Computed values

[r²SCAN] CaZn5 [Cmcm]: ω_p = 4.69 eV, root-mean-square Fermi velocity = 6.56 ×10⁵ m/s, ρ_0λ product = 15.9 ×10⁻¹⁶ Ω m², ω_p,min = 4.29 eV, maximum plasma frequency = 4.91 eV, ρ_0λ along the best axis = 14.9 ×10⁻¹⁶ Ω m²
[r2SCAN+rVV10] SrBiAuSe3 [P21/m]: ω_p = 1.51 eV, root-mean-square Fermi velocity = 5.76 ×10⁵ m/s, ρ_0λ product = 125 ×10⁻¹⁶ Ω m², ω_p,min = 0.13 eV, maximum plasma frequency = 2.13 eV, ρ_0λ along the best axis = 63.3 ×10⁻¹⁶ Ω m²
[r²SCAN] Sr3Au7Ge4 [Imm2]: ω_p = 3.51 eV, root-mean-square Fermi velocity = 6.04 ×10⁵ m/s, ρ_0λ product = 25.2 ×10⁻¹⁶ Ω m², ω_p,min = 2.86 eV, maximum plasma frequency = 4.42 eV, ρ_0λ along the best axis = 16.5 ×10⁻¹⁶ Ω m²
[r²SCAN] ZrAu4 [I4/m]: ω_p = 3.72 eV, root-mean-square Fermi velocity = 5.70 ×10⁵ m/s, ρ_0λ product = 22.2 ×10⁻¹⁶ Ω m², ω_p,min = 3.26 eV, maximum plasma frequency = 4.49 eV, ρ_0λ along the best axis = 15.5 ×10⁻¹⁶ Ω m²
[r²SCAN] Zr2IrPt3Si4 [P-4m2]: ω_p = 2.53 eV, root-mean-square Fermi velocity = 4.89 ×10⁵ m/s, ρ_0λ product = 39.1 ×10⁻¹⁶ Ω m², ω_p,min = 1.89 eV, maximum plasma frequency = 2.79 eV, ρ_0λ along the best axis = 31.6 ×10⁻¹⁶ Ω m²
[r2SCAN+rVV10] Sr6Ge2ON [Fm-3m]: ω_p = 2.32 eV, root-mean-square Fermi velocity = 3.16 ×10⁵ m/s, ρ_0λ product = 33.3 ×10⁻¹⁶ Ω m²
[r²SCAN] CaPdSn3 [I4mm]: ω_p = 4.04 eV, root-mean-square Fermi velocity = 7.57 ×10⁵ m/s, ρ_0λ product = 24.6 ×10⁻¹⁶ Ω m², ω_p,min = 3.61 eV, maximum plasma frequency = 4.24 eV, ρ_0λ along the best axis = 23.2 ×10⁻¹⁶ Ω m²
[r²SCAN] CaIrSi2 [Cmcm]: ω_p = 4.40 eV, root-mean-square Fermi velocity = 6.47 ×10⁵ m/s, ρ_0λ product = 17.5 ×10⁻¹⁶ Ω m², ω_p,min = 3.33 eV, maximum plasma frequency = 5.45 eV, ρ_0λ along the best axis = 12.2 ×10⁻¹⁶ Ω m²
[r²SCAN] Ca3Al5 [Cmcm]: ω_p = 2.76 eV, root-mean-square Fermi velocity = 5.03 ×10⁵ m/s, ρ_0λ product = 34.2 ×10⁻¹⁶ Ω m², ω_p,min = 1.79 eV, maximum plasma frequency = 3.71 eV, ρ_0λ along the best axis = 19.4 ×10⁻¹⁶ Ω m²
[r²SCAN] Ti4GaSiN2 [P-6m2]: ω_p = 4.09 eV, root-mean-square Fermi velocity = 4.17 ×10⁵ m/s, ρ_0λ product = 13.4 ×10⁻¹⁶ Ω m², ω_p,min = 2.91 eV, maximum plasma frequency = 4.57 eV, ρ_0λ along the best axis = 11.7 ×10⁻¹⁶ Ω m²
[r²SCAN] SrPdSi3 [I4mm]: ω_p = 5.22 eV, root-mean-square Fermi velocity = 7.91 ×10⁵ m/s, ρ_0λ product = 15.1 ×10⁻¹⁶ Ω m², ω_p,min = 3.99 eV, maximum plasma frequency = 5.74 eV, ρ_0λ along the best axis = 13.1 ×10⁻¹⁶ Ω m²
[r²SCAN] HfAgAuZn [F-43m]: ω_p = 4.93 eV, root-mean-square Fermi velocity = 7.04 ×10⁵ m/s, ρ_0λ product = 14.6 ×10⁻¹⁶ Ω m²
[r2SCAN+U] CaScCr2O8 [I-4m2]: ω_p = 0.55 eV, root-mean-square Fermi velocity = 1.00 ×10⁵ m/s, ρ_0λ product = 279 ×10⁻¹⁶ Ω m², ω_p,min = 0.53 eV, maximum plasma frequency = 0.58 eV, ρ_0λ along the best axis = 188 ×10⁻¹⁶ Ω m²
[r²SCAN] Y2Sc [R3m]: ω_p = 2.53 eV, root-mean-square Fermi velocity = 3.01 ×10⁵ m/s, ρ_0λ product = 23.8 ×10⁻¹⁶ Ω m², ω_p,min = 1.46 eV, maximum plasma frequency = 2.93 eV, ρ_0λ along the best axis = 18.0 ×10⁻¹⁶ Ω m²
[r²SCAN] PtZnAl2 [Cmcm]: ω_p = 5.36 eV, root-mean-square Fermi velocity = 8.91 ×10⁵ m/s, ρ_0λ product = 16.2 ×10⁻¹⁶ Ω m², ω_p,min = 4.83 eV, maximum plasma frequency = 6.11 eV, ρ_0λ along the best axis = 13.3 ×10⁻¹⁶ Ω m²
[r²SCAN] Ca8In2Bi [Immm]: ω_p = 2.01 eV, root-mean-square Fermi velocity = 3.21 ×10⁵ m/s, ρ_0λ product = 41.7 ×10⁻¹⁶ Ω m², ω_p,min = 1.87 eV, maximum plasma frequency = 2.10 eV, ρ_0λ along the best axis = 39.0 ×10⁻¹⁶ Ω m²
[r2SCAN+rVV10] In3Te [I4/mmm]: ω_p = 4.31 eV, root-mean-square Fermi velocity = 8.18 ×10⁵ m/s, ρ_0λ product = 22.8 ×10⁻¹⁶ Ω m², ω_p,min = 3.55 eV, maximum plasma frequency = 4.64 eV, ρ_0λ along the best axis = 19.6 ×10⁻¹⁶ Ω m²
[r²SCAN] Ca6RhGa2 [P-62m]: ω_p = 2.44 eV, root-mean-square Fermi velocity = 4.03 ×10⁵ m/s, ρ_0λ product = 39.8 ×10⁻¹⁶ Ω m², ω_p,min = 1.90 eV, maximum plasma frequency = 3.25 eV, ρ_0λ along the best axis = 27.0 ×10⁻¹⁶ Ω m²
[r²SCAN] Yb5Pd2 [C2/c]: ω_p = 1.77 eV, root-mean-square Fermi velocity = 2.06 ×10⁵ m/s, ρ_0λ product = 35.3 ×10⁻¹⁶ Ω m², ω_p,min = 1.56 eV, maximum plasma frequency = 2.09 eV, ρ_0λ along the best axis = 26.1 ×10⁻¹⁶ Ω m²
[r²SCAN] Y2CoNi3As4 [P-4m2]: ω_p = 3.46 eV, root-mean-square Fermi velocity = 5.54 ×10⁵ m/s, ρ_0λ product = 24.2 ×10⁻¹⁶ Ω m², ω_p,min = 2.95 eV, maximum plasma frequency = 3.69 eV, ρ_0λ along the best axis = 21.3 ×10⁻¹⁶ Ω m²
[r²SCAN] AgSnGeS4 [Imma]: ω_p = 2.24 eV, root-mean-square Fermi velocity = 3.20 ×10⁵ m/s, ρ_0λ product = 32.4 ×10⁻¹⁶ Ω m², ω_p,min = 2.06 eV, maximum plasma frequency = 2.39 eV, ρ_0λ along the best axis = 29.5 ×10⁻¹⁶ Ω m²
[r²SCAN] ordered Ba0.5Sr2.5Ga2 [C2/m]: ω_p = 2.14 eV, root-mean-square Fermi velocity = 2.98 ×10⁵ m/s, ρ_0λ product = 36.7 ×10⁻¹⁶ Ω m², ω_p,min = 1.67 eV, maximum plasma frequency = 2.65 eV, ρ_0λ along the best axis = 26.1 ×10⁻¹⁶ Ω m²
[r²SCAN] BaPd4P2 [Cmmm]: ω_p = 3.84 eV, root-mean-square Fermi velocity = 4.17 ×10⁵ m/s, ρ_0λ product = 14.9 ×10⁻¹⁶ Ω m², ω_p,min = 3.41 eV, maximum plasma frequency = 4.38 eV, ρ_0λ along the best axis = 11.0 ×10⁻¹⁶ Ω m²
[r²SCAN] BaPd2Zn2 [I4/mmm]: ω_p = 4.03 eV, root-mean-square Fermi velocity = 6.20 ×10⁵ m/s, ρ_0λ product = 20.3 ×10⁻¹⁶ Ω m², ω_p,min = 3.19 eV, maximum plasma frequency = 4.39 eV, ρ_0λ along the best axis = 17.3 ×10⁻¹⁶ Ω m²
[r²SCAN] Zn2Ga5Al2 [P-1]: ω_p = 8.06 eV, root-mean-square Fermi velocity = 11.4 ×10⁵ m/s, ρ_0λ product = 9.21 ×10⁻¹⁶ Ω m², ω_p,min = 7.53 eV, maximum plasma frequency = 8.51 eV, ρ_0λ along the best axis = 8.53 ×10⁻¹⁶ Ω m²
[r²SCAN] Sr2NiPdGa4 [Amm2]: ω_p = 3.79 eV, root-mean-square Fermi velocity = 5.26 ×10⁵ m/s, ρ_0λ product = 19.7 ×10⁻¹⁶ Ω m², ω_p,min = 3.37 eV, maximum plasma frequency = 4.37 eV, ρ_0λ along the best axis = 15.5 ×10⁻¹⁶ Ω m²
[r²SCAN] Fe2Rh4ZnAl [P4/mmm]: ω_p = 4.22 eV, root-mean-square Fermi velocity = 9.56 ×10⁵ m/s, ρ_0λ product = 28.3 ×10⁻¹⁶ Ω m², ω_p,min = 4.21 eV, maximum plasma frequency = 4.22 eV, ρ_0λ along the best axis = 28.1 ×10⁻¹⁶ Ω m²